{"formula": "Gd2PbGe2", "sg": "#127", "xc": "r²SCAN", "magnetic moment [μB/formula unit]": 0.00}